Simulation summary

HgZn2S3 [Fdd2]
functional: r2SCAN
powder d: 22.0 pm/V
largest d with pump and harmonic polarised alike: 30.3 pm/V
Miller ratio: 0.140 pm/V

GeO5Pb3 [No. 4]
functional: r2SCAN
powder d: 1.43 pm/V
largest d with pump and harmonic polarised alike: 2.70 pm/V
Miller ratio: 0.022 pm/V

MgTe2Zn [No. 160]
functional: r2SCAN
powder d: 24.5 pm/V
largest d with pump and harmonic polarised alike: 35.4 pm/V
Miller ratio: 0.162 pm/V

MgZnF4 [Pnc2]
functional: r2SCAN
powder d: 0.07 pm/V
largest d with pump and harmonic polarised alike: 0.10 pm/V
Miller ratio: 0.039 pm/V

Ag3NO3Se [No. 161]
functional: r2SCAN
powder d: 11.6 pm/V
largest d with pump and harmonic polarised alike: 17.2 pm/V
Miller ratio: 0.166 pm/V

BeO4Zn3 [No. 121]
functional: r2SCAN
powder d: 4.30 pm/V
largest d with pump and harmonic polarised alike: 5.88 pm/V
Miller ratio: 0.178 pm/V

tridymite-type AlO4P [No. 186]
functional: r2SCAN
powder d: 0.13 pm/V
largest d with pump and harmonic polarised alike: 0.22 pm/V
Miller ratio: 0.152 pm/V

AlCdCuTe3 [No. 8]
functional: r2SCAN
powder d: 49.2 pm/V
largest d with pump and harmonic polarised alike: 78.7 pm/V
Miller ratio: 0.121 pm/V

chalcopyrite AgAlS2
functional: r2SCAN
powder d: 2.96 pm/V
largest d with pump and harmonic polarised alike: 4.04 pm/V
Miller ratio: 0.038 pm/V

AsSeS [P21]
functional: r2SCAN
powder d: 13.9 pm/V
largest d with pump and harmonic polarised alike: 24.8 pm/V
Miller ratio: 0.074 pm/V

B2O6RbSb [No. 9]
functional: r2SCAN
powder d: 0.64 pm/V
largest d with pump and harmonic polarised alike: 0.98 pm/V
Miller ratio: 0.095 pm/V

Na2O4SiZn [No. 33]
functional: r2SCAN
powder d: 0.25 pm/V
largest d with pump and harmonic polarised alike: 0.37 pm/V
Miller ratio: 0.059 pm/V

Bi2O9SrTa2 [No. 36]
functional: r2SCAN
powder d: 1.79 pm/V
largest d with pump and harmonic polarised alike: 3.45 pm/V
Miller ratio: 0.041 pm/V

LaY3(BO3)4 [R32]
functional: r2SCAN
powder d: 1.67 pm/V
largest d with pump and harmonic polarised alike: 2.42 pm/V
Miller ratio: 0.161 pm/V

B3H12KZn [No. 146]
functional: r2SCAN
powder d: 0.49 pm/V
largest d with pump and harmonic polarised alike: 0.70 pm/V
Miller ratio: 0.247 pm/V

Ba4O12Ta2W [No. 160]
functional: r2SCAN
powder d: 2.19 pm/V
largest d with pump and harmonic polarised alike: 3.16 pm/V
Miller ratio: 0.054 pm/V

LaP2 [No. 9]
functional: r2SCAN
powder d: 73.9 pm/V
largest d with pump and harmonic polarised alike: 125 pm/V
Miller ratio: 0.038 pm/V

NO6Ta3 [No. 8]
functional: r2SCAN
powder d: 1.99 pm/V
largest d with pump and harmonic polarised alike: 3.92 pm/V
Miller ratio: 0.027 pm/V

Ca4N12P6S [No. 217]
functional: r2SCAN
powder d: 1.21 pm/V
largest d with pump and harmonic polarised alike: 1.65 pm/V
refractive index: 1.943
Miller ratio: 0.056 pm/V

RbNbB2O6 [Pmn21]
functional: r2SCAN
powder d: 0.71 pm/V
largest d with pump and harmonic polarised alike: 1.09 pm/V
Miller ratio: 0.070 pm/V

Ba2ScO3F [I4mm]
functional: r2SCAN
powder d: 1.17 pm/V
largest d with pump and harmonic polarised alike: 1.65 pm/V
Miller ratio: 0.061 pm/V

CdMgTe2 [No. 31]
functional: r2SCAN
powder d: 16.0 pm/V
largest d with pump and harmonic polarised alike: 32.2 pm/V
Miller ratio: 0.128 pm/V

BeCdS2 [No. 33]
functional: r2SCAN
powder d: 5.68 pm/V
largest d with pump and harmonic polarised alike: 11.7 pm/V
Miller ratio: 0.071 pm/V

Au2O10Se3 [No. 36]
functional: r2SCAN
powder d: 2.72 pm/V
largest d with pump and harmonic polarised alike: 3.44 pm/V
Miller ratio: 0.072 pm/V

SrAg2GeS4 [I222]
functional: r2SCAN
powder d: 5.37 pm/V
largest d with pump and harmonic polarised alike: 7.33 pm/V
Miller ratio: 0.041 pm/V

In2O5Zn2 [No. 194]
functional: r2SCAN
powder d: 0.00 pm/V
largest d with pump and harmonic polarised alike: 0.00 pm/V

As3Ge2Mg2P [No. 5]
functional: r2SCAN
powder d: 88.7 pm/V
largest d with pump and harmonic polarised alike: 122 pm/V
Miller ratio: 0.141 pm/V

AsBaCuS4 [No. 82]
functional: r2SCAN
powder d: 96.4 pm/V
largest d with pump and harmonic polarised alike: 132 pm/V
Miller ratio: 0.620 pm/V